Computed values

Formula; Symmetry; Method; Remark; Result
Lu3AlO6; Cmc2_1, No. 36; HSE06; -; "cell volume V 499.7 Å³; number of formula units Z 4"
LiBSiO4; I-4, No. 82; HSE06; -; "cell volume V 132.3 Å³; number of formula units Z 2; volume per atom 9.450 Å³"
TaNbBi2; Imm2, No. 44; GGA-PBEsol; -; "cell volume V 178.9 Å³; number of formula units Z 2"
Ir5Cu3; P-6m2, No. 187; r²SCAN; -; "cell volume V 107.4 Å³; number of formula units Z 1"
ZrTiSe4; P-4m2, No. 115; PBEsol+U; -; "cell volume V 133.5 Å³; number of formula units Z 1; volume per atom 22.25 Å³"
Nb3V2Ge; C2, No. 5; r²SCAN; -; cell volume V (120 atoms) 1903 Å³
VPO5; C2/c; r²SCAN; doubtful: two programs disagree under PBEsol; "cell volume V 312.9 Å³; number of formula units Z 4"
La2CrH6; Fm-3m, No. 225; r²SCAN; -; cell volume V (Z = 4) 407.5 Å³